DFT results

Formula  Symmetry  Functional  Remark  Bulk over shear modulus  Longitudinal sound speed [km/s]  Transverse sound speed [km/s]  Mean sound speed [km/s]  Debye temperature [K]  Minimum lattice thermal conductivity [W/(m K)]
Zr₃N₂  Immm  DFT (r2SCAN)  metallic, and in good metals electrons carry most of the heat  1.71  7.08  4.06  4.51  549  1.4
Tl₂PbCr₂O₈  R3̄m  DFT (r2SCAN)  -  4.07  2.78  1.20  1.35  160  0.45
Hf₂TaN₄  Fd3̄m  DFT (r2SCAN)  metallic, and in good metals electrons carry most of the heat  2.29  5.96  3.14  3.51  447  1.2
Sr₃Ca₃As₄P₂  P6̄2m  r2SCAN+rVV10  -  1.66  4.90  2.84  3.15  310  0.65
W₂Mn₃Si  R3̄m  DFT (r2SCAN)  metallic, and in good metals electrons carry most of the heat  1.60  6.16  3.60  3.99  509  1.4
Nb₃AsP₆O₂₄  R3  DFT (r2SCAN)  -  1.58  5.54  3.24  3.59  442  1.1
NiPt₄Ag  P4/mmm  DFT (r2SCAN)  metallic, and in good metals electrons carry most of the heat  2.88  4.26  2.07  2.33  282  0.77
CoPtZnAl  F4̄3m  DFT (r2SCAN)  metallic, and in good metals electrons carry most of the heat  2.39  4.96  2.57  2.88  363  1.0
Ta₂PtS₇  C2/m  r2SCAN+rVV10  -  1.50  3.31  1.97  2.18  240  0.55
Zr6InSn  P-6m2  DFT (r2SCAN)  metallic, and in good metals electrons carry most of the heat  3.04  4.53  2.17  2.44  258  0.62
Ni₃Ge₂O₅(OH)₄  P31m  r2SCAN+U+rVV10  -  2.52  4.98  2.54  2.84  390  1.2
Ti₄PdIn₅  P4/mmm  DFT (r2SCAN)  metallic, and in good metals electrons carry most of the heat  1.74  4.73  2.70  3.00  335  0.80
Ba₃Mg₄Si₄  Immm  DFT (r2SCAN)  metallic, and in good metals electrons carry most of the heat  1.33  5.04  3.09  3.41  343  0.71
Cu3TiTe2Se2  Cmm2  DFT (r2SCAN)  metallic, and in good metals electrons carry most of the heat  1.91  3.09  1.71  1.91  197  0.44
copper metaborate CuB₂O₄  -  DFT (r2SCAN)  -  1.67  9.23  5.32  5.91  851  2.6
YNi₂Ga₂B  P4/mmm  DFT (r2SCAN)  metallic, and in good metals electrons carry most of the heat  1.76  5.88  3.34  3.72  458  1.2
MgGaAlTe₂Se₂  P1  r2SCAN+rVV10  -  1.88  3.69  2.06  2.29  224  0.47
Cu₂CdSiSe₄  I4̄2m  DFT (r2SCAN)  -  2.58  4.35  2.20  2.46  260  0.61
CoAuSb₂  P3̄m1  DFT (r2SCAN)  metallic, and in good metals electrons carry most of the heat  3.29  3.62  1.68  1.89  208  0.53
Y2IrAuGa4  Amm2  DFT (r2SCAN)  metallic, and in good metals electrons carry most of the heat  1.98  4.44  2.44  2.72  306  0.74
Ca2NiCuAs2  P-6m2  DFT (r2SCAN)  metallic, and in good metals electrons carry most of the heat  1.76  5.19  2.96  3.28  363  0.85
KAuBr₄  P2₁/c  r2SCAN+rVV10  -  2.60  2.19  1.11  1.24  117  0.25
Sr₂Pt₃AuSi₄  P4̄m2  DFT (r2SCAN)  metallic, and in good metals electrons carry most of the heat  2.51  4.44  2.26  2.54  285  0.71
La₂IrGe  P2₁/m  DFT (r2SCAN)  metallic, and in good metals electrons carry most of the heat  4.70  3.24  1.32  1.49  150  0.37